First-principles data

| Formula | Symmetry | Method | Energy separation ΔE to the next valence band [eV] |
|---|---|---|---|
| Al5P3S3 | Pmm2 | r2SCAN | 0.31 |
| SrPrCuSe3 | Pnma | r2SCAN+rVV10 | 0.00 |
| MgCd2O3 | Cmc21 | r2SCAN | 0.00 |
| BaLaIO6 | P312 | r2SCAN | 0.14 |
| Dy3NTe3 | P21/c | r2SCAN+rVV10 | 0.22 |
| NaB3SeO7 | P21/c | r2SCAN | 0.00 |
| C27H24FeN2 | P1 | r2SCAN+rVV10 | 0.00 |
| C9H14O2 | P21 | r2SCAN+rVV10 | 0.24 |
| K2Cd2SnTe4 | C2/m | r2SCAN+rVV10 | 0.92 |
| HoWB4 | Pbam | r2SCAN | 0.00 |
| LiPbSb | P4/nmm | r2SCAN+rVV10 | 0.41 |
| Sr4GeTe5 | I4 | r2SCAN+rVV10 | 0.07 |
| LaZr2F11 | Ibam | r2SCAN | 0.00 |